Simulation summary

| compound | space group | functional | result |
|---|---|---|---|
| LaHf₂Zn₉ | #166 | r2SCAN | cell volume V (hexagonal axes, 36 atoms) 606.2 Å³; volume per atom 16.84 Å³ |
| PdZn₅ | #38 | PBEsol | cell volume V 166.5 Å³; number of atoms in the cell 12; volume per atom 13.88 Å³ |
| HgCdSTe | #160 | PBEsol | cell volume V (hexagonal axes, 12 atoms) 354.8 Å³ |
| HfNb₂O₇ | #166 | PBE | cell volume V (hexagonal axes, Z = 3) 684.9 Å³; volume per atom 22.83 Å³ |
| Lu₂WO₆ | #121 | r2SCAN | cell volume V 243.7 Å³; number of atoms in the cell 18 |
| GdCo₁₂Si₆ | #166 | PBE+U | cell volume V (hexagonal axes, 57 atoms) 717.1 Å³ |
| Mn (manganese metal) | #223 | r2SCAN | cell volume V 83.93 Å³; number of atoms in the cell 8; volume per atom 10.49 Å³ |
| MnFeAl | P4/nmm | PET-OMat-S (machine-learned potential) | cell volume V 70.57 Å³; number of atoms in the cell 6; volume per atom 11.76 Å³ |